Calculated properties

- Ag₂KBr₃ (space group Pmmn, #59): r²SCAN+rVV10 formation energy -0.9 eV/atom
- IrAg₂Br₄F₂ (space group C2/m, #12): HSE calculated least direct gap 1.02 eV
- NiCo₂Fe₅ (space group I4/mmm, #139), +2% biaxial strain parallel to (001): BEEF-vdW magnetic moment 2.2 μB/atom
- NiTi₄N₂ (space group Cmcm, #63): r²SCAN bulk modulus 217 GPa